HfZrMoO6 [Cm, monoclinic] by DFT (PBEsol) -> unit cell volume 198.3 Å³, number of atoms in the cell 18